Computed values

## Ca7Mg3 (space group C2/m)
DFT (r2SCAN) results
energy above hull: 39 meV/atom
cohesive energy: 1.99 eV/atom
states at Fermi level: 1.15 per eV per atom
unenhanced Sommerfeld coefficient: 27.0 mJ/(mol K²)
density: 1.63 g/cm³
observed: Ca7Mg3 (amorphous): density 1.6 g/cm³

## Ag5AuZn6 (space group Cmmm, orthorhombic)
DFT (r2SCAN) results
energy above hull: 15 meV/atom
cohesive energy: 2.29 eV/atom
states at Fermi level: 0.23 per eV per atom
unenhanced Sommerfeld coefficient: 6.6 mJ/(mol K²)
density: 10.07 g/cm³
formation energy with spin-orbit coupling: -0.076 eV/atom

## Au4Ga2In2Sr3 (space group P-3m1, trigonal)
DFT (r2SCAN) results
energy above hull: 67 meV/atom
cohesive energy: 3.32 eV/atom
states at Fermi level: 0.53 per eV per atom
unenhanced Sommerfeld coefficient: 13.8 mJ/(mol K²)
density: 8.31 g/cm³
formation energy with spin-orbit coupling: -0.641 eV/atom

## Ce4Se3Sn (space group I4/mmm, tetragonal)
r2SCAN+rVV10 results
energy above hull: 0.0 meV/atom
cohesive energy: 5.43 eV/atom
states at Fermi level: 0.57 per eV per atom
unenhanced Sommerfeld coefficient: 10.72 mJ/(mol K²)
density: 6.56 g/cm³